Simulation summary

Compound & Space group & Case & Functional & Calculated band gap [eV] \\
\hline
Ba3PbS4 & P4/mmm & - & HSE06 & 2.12 \\
manganese palladium oxide (MnPd₂O₆) & P-31m & 2D sheet, 2 layers & LDA & 0.75 \\